Calculated properties

compound & symmetry & method & remark & result \\
\hline
cubic PdSbAs & No. 198 & r2SCAN+rVV10 & - & unit-cell volume (12 atoms) 244.6 Å³ \\
orthorhombic SrAcSn2O6 & No. 44 & GGA-PBE & - & volume of the conventional unit cell 299.0 Å³; number of formula units Z 2 \\
brucite Mg(OH)2 & P-3m1 & vdW-DF-cx & - & unit cell volume (5 atoms) 40.20 Å³ \\
monoclinic Ge2SeTe & No. 8 & GGA-PBEsol & - & volume of the conventional unit cell (8 atoms) 192.3 Å³ \\
orthorhombic K4FeNi3F12 & No. 65 & PBE+U & - & conventional cell volume 550.4 Å³; number of atoms in the cell 40 \\
monoclinic Cd4SeTe3 & No. 6 & bond-order (force field) & - & volume of the conventional unit cell 258.6 Å³; number of atoms in the cell 8 \\
Sc6PdGa2 & Immm & r²SCAN & - & cell volume V 754.2 Å³; number of formula units Z 4 \\
Sc6Nb3C8 & P-1 & r²SCAN & - & conventional cell volume (17 atoms) 217.4 Å³ \\
tetragonal LiInSnTe4 & No. 82 & r2SCAN+rVV10 & - & unit cell volume 477.4 Å³; number of atoms in the cell 14 \\
rhombohedral ScBi2Se4 & No. 166 & GFN1-xTB (tight binding) & doubtful: it relaxed to a cell whose proportions differ from the given one's by over 8% & unit-cell volume (hexagonal axes) 476.6 Å³; number of atoms in the cell 21 \\
rhombohedral GdI2 & No. 160 & r2SCAN+rVV10 & - & unit cell volume (hexagonal axes) 328.1 Å³; number of formula units Z 3; volume per atom 36.45 Å³ \\
monoclinic Mg2Ni & No. 12 & DFT-LDA & - & unit cell volume (Z = 2) 94.38 Å³; volume per atom 15.73 Å³ \\
rhombohedral HgGe2S2 & No. 166 & PET-OMAD-S (machine-learned potential) & - & cell volume (hexagonal axes) 341.5 Å³; number of atoms in the cell 15 \\
rhombohedral Mn3FeTe6 & No. 146 & r²SCAN & - & cell volume V (hexagonal axes, 30 atoms) 781.2 Å³ \\
orthorhombic TaVO4 & No. 47 & GGA-PBEsol & - & volume of the conventional unit cell (12 atoms) 130.9 Å³ \\
tetragonal TiBi4 & No. 124 & PET-OMat-S (machine-learned potential) & doubtful: it relaxed to a cell whose proportions differ from the given one's by over 8% & cell volume 308.5 Å³; number of atoms in the cell 10 \\
orthorhombic YPdSb & No. 62 & r2SCAN+rVV10 & - & volume of the conventional unit cell 262.0 Å³; number of formula units Z 4 \\
Cr2CP2 & R-3m & vdW-DF3-opt2 & - & conventional cell volume (hexagonal axes, 15 atoms) 164.2 Å³; volume per atom 10.95 Å³ \\
tetragonal VRh3Ga2 & No. 123 & PET-OMat-S (machine-learned potential) & - & cell volume (Z = 1) 83.60 Å³ \\
tetragonal MgAu5Al & No. 123 & r²SCAN & - & unit cell volume (7 atoms) 125.2 Å³ \\
rhombohedral BaCdC2O6 & No. 166 & MACE-MPA-0 (machine-learned potential) & - & unit-cell volume (hexagonal axes, Z = 3) 433.0 Å³ \\
rhombohedral InBN2 & No. 160 & r²SCAN & - & volume of the conventional unit cell (hexagonal axes) 127.0 Å³; number of formula units Z 3; volume per atom 10.59 Å³ \\
tetragonal Mo2RhCo & No. 123 & GGA-PBEsol & - & unit cell volume (4 atoms) 53.57 Å³ \\
wurtzite-derived Zn2PN3 & - & DFT-LDA & - & unit-cell volume (Z = 4) 241.9 Å³ \\
orthorhombic La2PdZn5 & No. 63 & r²SCAN & - & unit-cell volume (32 atoms) 651.2 Å³; volume per atom 20.35 Å³ \\
tetragonal FePd2Cu & No. 123 & r²SCAN & - & cell volume V 54.12 Å³; number of atoms in the cell 4 \\
MgZn7S8 & P3m1 & GGA-PBEsol & - & unit cell volume 314.0 Å³; number of formula units Z 1; volume per atom 19.63 Å³ \\
RhCuAl4 & C2/m & HSE12s & - & volume of the conventional unit cell 169.7 Å³; number of atoms in the cell 12 \\
Pb3SnO6 & R-3 & DFT-LDA & - & unit cell volume (hexagonal axes) 415.9 Å³; number of formula units Z 3 \\
trigonal Au3Ag4In5 & No. 156 & PBE+D3(BJ) & - & volume of the conventional unit cell (Z = 1) 243.3 Å³ \\
trigonal GaBP2 & No. 164 & PET-OMat-S (machine-learned potential) & doubtful: it relaxed to a cell whose proportions differ from the given one's by over 8% & cell volume V (8 atoms) 121.3 Å³; volume per atom 15.17 Å³ \\
triclinic Be8Ge7CAs4P12 & No. 1 & r2SCANh & - & unit cell volume (Z = 1) 551.4 Å³ \\